Simulation summary

magnesium niobium sulfide Mg2Nb2S7 (space group C2/m) | HSE06 | lowest ω_opt(Γ) (< 0 if imaginary) -130.4 cm⁻¹
Na2NbBr6 (space group R-3) | HSE06 | largest sphere-integrated Nb moment magnitude 0.70 Bohr magnetons
Ti4Cr2AlSn intermetallic (space group P-4m2) | PBEsol | shear modulus G 51 GPa | tensile modulus 135 GPa
α-alumina (space group R-3c), F-on-O substitution complexed with a Cl-on-O substitution | PBE0 (remark: the host may rearrange around Cl_O(-1)) | association energy (Cl(O)^- + F(O)^- -> (Cl(O)-F(O))^2-, positive if bound) 1.65 eV